First-principles data

r²SCAN run on orthorhombic scandium molybdenum boride ScMo3B8 in Fmmm finished: net magnetic moment = 0.00 μB/formula unit
GGA-PBEsol run on rhombohedral intermetallic CoCuAl5 in R3m (remark: another spin order may be lower) finished: magnetic moment = 0.55 μB/formula unit
r²SCAN run on monoclinic calcium iron scandium nitride CaFe2ScN3 in P21/m finished: total magnetic moment per formula unit = 0.00 μB
r²SCAN run on hexagonal magnesium boron nitride in P63/mmc finished: total magnetic moment per formula unit = 0.00 Bohr magnetons
r2SCAN+rVV10 run on RbCdBr3 in Pnma finished: net magnetic moment = 0.00 μB per formula unit
r²SCAN run on cubic vanadium chromium iron antimonide V7CrFe8Sb8 in F-43m finished: net moment = 1.06 μB/formula unit
r²SCAN run on trigonal intermetallic NaSrMg in P3m1 finished: magnetic moment = 0.00 μB per formula unit
revTPSS run on trigonal lanthanum titanium trioxide in P3m1 (remark: another spin order may be lower) finished: total magnetic moment per formula unit = 1.0 Bohr magnetons